r2SCAN+rVV10 shifted to the HSE06 gap run on BeBrF [P2₁/c, #14] finished: refractive index at long wavelengths = 1.63, electronic permittivity = 2.66, refractive index at 589 nm = 1.65, birefringence at long wavelengths = 0.157, birefringence at 589 nm = 0.167, Abbe number = 51
r2SCAN+rVV10 shifted to the HSE06 gap run on Cs2Cu2AuI6 [C2/m] finished: refractive index at long wavelengths = 3.37, electronic permittivity = 11.4, refractive index at 589 nm = 1.69, birefringence at long wavelengths = 2.722, birefringence at 589 nm = 1.151, onset of direct absorption at 1 per μm = 0.77 eV
r2SCAN+rVV10 shifted to the HSE06 gap run on C₈H₂Ag₅N₅O₉ [P1̄, #2] finished: refractive index at long wavelengths = 2.11, electronic permittivity = 4.44, refractive index at 589 nm = 2.24, birefringence at long wavelengths = 0.491, birefringence at 589 nm = 0.627, Abbe number = 8.9
r2SCAN+rVV10 shifted to the HSE06 gap run on LuNb₆Cl₁₈ [R3̄, #148] finished: refractive index at long wavelengths = 2.46, electronic permittivity = 6.04, refractive index at 589 nm = 2.60, birefringence at long wavelengths = 0.004
r2SCAN+U shifted to the HSE06 gap run on manganese(II) arsenate (Mn₃(AsO₄)₂) [P2₁/c, #14] finished: refractive index at long wavelengths = 1.79, electronic permittivity = 3.22, refractive index at 589 nm = 1.82, birefringence at long wavelengths = 0.022, birefringence at 589 nm = 0.023, Abbe number = 37
r2SCAN shifted to the HSE06 gap run on Sr₃CdO₄ [Cmmm, #65] finished: refractive index at long wavelengths = 1.93, electronic permittivity = 3.73, refractive index at 589 nm = 1.98, birefringence at long wavelengths = 0.014, birefringence at 589 nm = 0.016, Abbe number = 26